Calculated properties

tetragonal SnCu3Sr2Ge4 [P-4m2, tetragonal] by r²SCAN → N(E_F) 0.35 per eV per atom
rhombohedral cadmium carbodiimide (CdCN2) [R-3m, rhombohedral], lithium replacing cadmium (LiCd), at the chemical potentials of the host's decomposition phases by r²SCAN with HSE06 band edges → formation energy (E_F = E_g/2) 0.31 eV
trigonal GaKPH [P3m1, trigonal] by r²SCAN → rigidity modulus 27.8 GPa, Young's modulus of elasticity 67.8 GPa, negative ratio of transverse to axial strain 0.22, density ρ 2.94 g/cc, hydrostatic bulk modulus 36.2 GPa, universal elastic anisotropy (A_U) 1.8
rhombohedral RbSmO2(10-14)/tetragonal MgAs4(100) junction by r²SCAN+rVV10 → work per unit area to separate the interface into two free surfaces 0.571 J/m2, shortest distance across the interface 1.90 Å, interface dipole potential step ΔV -1.43 eV